Simulation summary

Calculations on layered perovskite Sr2RuO4 (space group I4/mmm) with MACE-MPA-0 (machine-learned potential) yield a unit-cell volume of 196.8 Å³ and a number of atoms in the cell of 14.
Calculations on BaAg<sub>2</sub>SiTe<sub>3</sub>S (space group Cm, no. 8) with r2SCAN+rVV10 yield a cell volume of 471.4 Å³, a number of formula units Z of 2 and a volume per atom of 29.46 Å³.